Simulation summary

According to r2SCAN+rVV10, MgS [F-43m] has a net magnetization of 0.00 μ_B/atom. According to DFT (PBE), tetragonal Ni2NbB2C [I4/mmm] has a net magnetization of 0.00 μ_B/atom. At the r2SCAN meta-GGA level, monoclinic LaBN2 [P2_1] shows a net magnetization of 0.00 μ_B/atom. According to r2SCAN meta-GGA, rhombohedral AlLi3H6 [R-3] has a net magnetization of 0.00 μ_B/atom. At the r2SCAN+rVV10 level, Y3Te4 [Pm-3m] shows a net magnetization of 0.00 μ_B/atom. According to r2SCAN+rVV10, monoclinic CuCaBO3 [P2_1/m] has a net magnetization of 0.00 μ_B/atom. According to DFT (PBE), tetragonal AgTlTe2 [I-4m2] has a net magnetization of 0.00 μ_B/atom. According to DFT (PBE), tetragonal Pd2CaO4 [I4_1/a] has a net magnetization of 0.00 μ_B/atom. At the DFT (PBEsol) level, LuScMn4O8 [C2/m] (remark: not the ground state) shows a net magnetization of 1.27 μ_B/atom. At the r2SCAN meta-GGA level, rhombohedral Cu3Li2KP2 [R-3m] shows a net magnetization of 0.00 μ_B/atom. At the r2SCAN meta-GGA level, Ca2PdWO6 [P21/c] shows a net magnetization of 0.00 μ_B/atom. According to r2SCAN+U, triclinic Co2Sr3O7 [P-1] has a net magnetization of 0.00 μ_B/atom.